Calculated properties

Crystal & Space group & Method & Result \\
\hline
Ti2NbPtN & P4/mmm & r2SCAN & NN Ti–N separation 2.04 Å; NN Nb–N separation 2.11 Å; NN Nb–Pt separation 2.89 Å \\
ZnPt₂W & #123 & r2SCAN & NN Pt–Zn separation 2.73 Å; NN W–Pt separation 2.76 Å \\
Ga₃Cu₄MgY₂ & #115 & r2SCAN & NN Cu–Ga separation 2.36 Å; NN Mg–Cu separation 2.54 Å; NN Y–Ga separation 3.12 Å \\
PdSmSb & #194 & r2SCAN & NN Pd–Sb separation 2.63 Å; NN Sm–Sb separation 3.29 Å \\
PtMgBa₂O₆ & #225 & r2SCAN & NN Pt–O separation 1.96 Å; NN Mg–O separation 2.09 Å; NN Ba–O separation 2.86 Å \\
Fr₈Sb₂Te & #71 & r²SCAN+rVV10 & NN Fr–Te separation 3.86 Å; NN Fr–Sb separation 3.92 Å; nearest-neighbour spacing d(Fr–Fr) 3.99 Å \\
AgRb₄F₅ & #79 & r2SCAN & NN Ag–F separation 2.47 Å; NN Rb–F separation 2.69 Å \\
KTlPuCl6 & P-31c & r²SCAN+rVV10 & NN Pu–Cl separation 2.60 Å; NN K–Cl separation 3.11 Å; NN Tl–Cl separation 3.15 Å \\
AuMg₈ & #139 & r2SCAN & NN Mg–Au separation 2.94 Å; nearest-neighbour spacing d(Mg–Mg) 3.02 Å \\
ZnWTi₂ & #123 & r2SCAN & NN Ti–W separation 2.70 Å; NN Ti–Zn separation 2.77 Å \\
WTa₂Si₂ & #127 & r2SCAN & nearest-neighbour spacing d(Si–Si) 2.41 Å; NN W–Si separation 2.56 Å; NN Ta–Si separation 2.57 Å \\
W₃UO₁₁ & #51 & r²SCAN+U & NN W–O separation 1.82 Å; NN U–O separation 1.96 Å \\
CuAg₃Se₂ & #214 & r2SCAN & NN Cu–Se separation 2.32 Å; NN Ag–Se separation 2.76 Å \\
Li4CaAs2 & R-3m & r2SCAN & NN Li–As separation 2.51 Å; NN Ca–As separation 3.15 Å \\
BaNi2AsP & I4mm & r2SCAN & NN Ni–P separation 2.23 Å; NN Ni–As separation 2.34 Å; NN Ba–As separation 3.40 Å \\
BiRhP & #14 & r2SCAN & NN Rh–P separation 2.34 Å; NN Bi–P separation 2.67 Å \\